Simulation summary

We ran derived from Eliashberg theory (on r²SCAN's linear response, with PBEsol's spin-orbit correction) on A15 Nb3Ir and found that its depairing current density Jd of the defect-free crystal is 13.7 MA/cm².